Simulation summary

At the r2SCAN+rVV10 level, hexagonal K₂BaP₆ in P6/mmm shows a unit cell volume (Z = 1) of 261.0 Å³ and a volume per atom of 29.00 Å³. According to rigid-ion Morse (force field), BaSrZrSnO6 in Pmmm has a unit cell volume (10 atoms) of 141.7 Å³. According to GGA-PBEsol, monoclinic AlGaO₃ in C2/m has a unit cell volume of 202.0 Å³ and a number of formula units Z of 4. At the r2SCAN+rVV10 level, C4H14Br2N2 in P21/c shows a unit cell volume of 434.3 Å³ and a number of atoms in the cell of 44. At the r²SCAN level, tetragonal ZrV₂Mn₃ in P4/mmm shows a unit cell volume (6 atoms) of 91.98 Å³ and a volume per atom of 15.33 Å³. At the PET-OMat-S (machine-learned potential) level, monoclinic La₆Sb₂Se₃S in C2 shows a unit cell volume (24 atoms) of 724.3 Å³. At the DFT-LDA level, tetragonal AgHg₂InTe₄ in I-42m shows a unit cell volume (Z = 2) of 524.6 Å³. According to PET-MAD-S 1.6 (machine-learned potential), tetragonal HfTiCu in I4mm has a unit cell volume (Z = 2) of 101.1 Å³. According to r2SCAN+rVV10, trigonal CoHfS₃ in P-3m1 has a unit cell volume of 205.8 Å³ and a number of formula units Z of 2. According to PET-OMAD-S (machine-learned potential), tetragonal YPt₂Li in I4/mmm has a unit cell volume (8 atoms) of 135.6 Å³. At the DFT-LDA level, tetragonal AgAuHgSiTe₄ in I-4 shows a unit cell volume (Z = 2) of 470.0 Å³ and a volume per atom of 29.38 Å³. At the GFN1-xTB (tight binding) level, InGaN2 in P-4m2 shows a unit cell volume of 59.33 Å³, a number of formula units Z of 1 and a volume per atom of 14.83 Å³.